Computed values

According to LDA, AuAlSe2 (C2/m, #12) has a unit cell volume (Z = 2) of 176.3 Å³ and a volume per atom of 22.04 Å³.

According to LAK, CuSiBiS (R3m, #160) has a unit cell volume (hexagonal axes, 12 atoms) of 296.6 Å³.

At the optB86b-vdW level, Rb2PoI6 (I4/m) shows a unit cell volume of 782.9 Å³ and a number of formula units Z of 2.

At the PBEsol level, Ba3Al4O9 (R-3m, #166) shows a unit cell volume (hexagonal axes) of 562.1 Å³, a number of formula units Z of 3 and a volume per atom of 11.71 Å³.